First-principles data

Q: What does r²SCAN+rVV10 give for Ra2TlN (Cmcm)?
A: The volume of the conventional unit cell is 513.9 Å³ and the number of atoms in the cell is 16.

Q: What does HSE06 hybrid DFT give for Ba16Sr7PtU8O48 (I4/mmm, no. 139)?
A: The volume of the conventional unit cell is 2810 Å³, the number of atoms in the cell is 160 and the volume per atom is 17.56 Å³.

Task: estimate the r2SCAN meta-GGA result for Mo3Co3Pt2 (Pmm2, no. 25).
Answer: volume of the conventional unit cell 112.3 Å³ and number of atoms in the cell 8

Q: What does PET-OMat-S (machine-learned potential) give for Ti2N2Se (C2/m, no. 12)?
A: The volume of the conventional unit cell (Z = 2) is 130.8 Å³ and the volume per atom is 13.08 Å³.

Task: estimate the N12 result for ZnCoTe2O6 (P21/c).
Answer: volume of the conventional unit cell (Z = 2) 234.5 Å³

Task: estimate the HSEsol result for marcasite-type osmium diantimonide.
Answer: volume of the conventional unit cell 124.9 Å³, number of formula units Z 2 and volume per atom 20.82 Å³

Task: estimate the PET-OMAD-S (machine-learned potential) result for Cu6PbWTe8 (F-43m).
Answer: volume of the conventional unit cell 1708 Å³ and number of formula units Z 4

Q: What does AM05 give for Pt2B (P6_3/mmc, no. 194)?
A: The volume of the conventional unit cell (Z = 2) is 74.76 Å³ and the volume per atom is 12.46 Å³.

Task: estimate the r²SCAN+rVV10 result for AgTmGe2Se4 (Cm, no. 8).
Answer: volume of the conventional unit cell (Z = 2) 371.5 Å³ and volume per atom 23.22 Å³

Task: estimate the HSE06 hybrid DFT result for ZnSn4SeTe4 (I4mm).
Answer: volume of the conventional unit cell 595.8 Å³ and number of formula units Z 2

Task: estimate the DFT (PBEsol) result for IrMn3Ag2 (Pm, no. 6).
Answer: volume of the conventional unit cell (Z = 1) 87.07 Å³

Q: What does optB86b-vdW give for bixbyite indium(III) oxide?
A: The volume of the conventional unit cell (80 atoms) is 1065 Å³.

Q: What does GAM give for Ti2CoAl2 (I4mm)?
A: The volume of the conventional unit cell is 144.5 Å³ and the number of formula units Z is 2.

Q: What does PBE+D3 give for D022 TiAl3 (I4/mmm)?
A: The volume of the conventional unit cell (Z = 2) is 122.3 Å³.

Task: estimate the r²SCAN+rVV10 result for alpha-gallium germanium telluride.
Answer: volume of the conventional unit cell (hexagonal axes) 499.1 Å³ and number of formula units Z 6

Task: estimate the PET-OMAD-S (machine-learned potential) result for Hf3NbN4 (I4/mmm, no. 139).
Answer: volume of the conventional unit cell (Z = 2) 178.6 Å³ and volume per atom 11.16 Å³

Q: What does r2SCAN meta-GGA give for CaBe5N4 (I-4, no. 82)?
A: The volume of the conventional unit cell (Z = 2) is 153.4 Å³.

Task: estimate the DFT-LDA result for Ge2Si3C3Sn2 (R3m, no. 160).
Answer: volume of the conventional unit cell (hexagonal axes, Z = 3) 476.1 Å³

Task: estimate the r2SCAN meta-GGA result for VMoB2 (Cc, no. 9).
Answer: volume of the conventional unit cell (32 atoms) 310.4 Å³

Task: estimate the r2SCAN meta-GGA result for Mg3Ti2BeB12 (P6mm).
Answer: volume of the conventional unit cell (18 atoms) 158.6 Å³ and volume per atom 8.810 Å³

Q: What does DFT-LDA give for ScZnAlO4 (R3m, no. 160)?
A: The volume of the conventional unit cell (hexagonal axes) is 231.4 Å³ and the number of formula units Z is 3.

Q: What does CHGNet 0.3.0 (machine-learned potential) give for Ni4FeRu3 (R-3m)?
A: The volume of the conventional unit cell (hexagonal axes, Z = 3) is 291.4 Å³ and the volume per atom is 12.14 Å³.

Q: What does DFT (PBEsol) give for TaZrTi2Si4 (Pmmm, no. 47)?
A: The volume of the conventional unit cell is 123.1 Å³ and the number of atoms in the cell is 8.

Q: What does PET-OMat-S (machine-learned potential) give for TaNbO5 (Cm)?
A: The volume of the conventional unit cell (Z = 2) is 262.4 Å³.